rhombohedral BaSc(BO₃)₂ in R3̄, No. 148 by r²SCAN -> energy above hull (E_hull) 78 meV atom⁻¹, crystal binding energy relative to isolated atoms 6.47 eV per atom, density of states at the Fermi level 0.35 per eV per atom, γ_band 8.3 mJ/(mol K²), mass per unit volume 3.80 g/cm3
Chevrel-phase Mo₃Te₄ by r²SCAN -> S_vib(50 K) 35.7 J/(mol K), S_vib(100 K) 99.4 J/(mol K), S_vib(200 K) 197.4 J/(mol K), S_vib(298 K) 262.5 J/(mol K), S_vib(600 K) 380.8 J/(mol K), S_vib(1000 K) 469.7 J/(mol K)
monoclinic FeRu₂ in P2₁/m, No. 11 by PBEsol+DMFT -> coefficient of the T-linear term in the electronic heat capacity 16.791 mJ/(mol K²)
monoclinic SrMn₃(P₂O₇)₂ in P2₁/c, No. 14 by r2SCAN+U -> isochoric molar heat capacity at 50 K 59 J/(mol K), isochoric molar heat capacity at 100 K 163 J/(mol K), isochoric molar heat capacity at 200 K 290 J/(mol K), isochoric molar heat capacity at 298 K 367 J/(mol K), isochoric molar heat capacity at 600 K 477 J/(mol K), isochoric molar heat capacity at 1000 K 519 J/(mol K)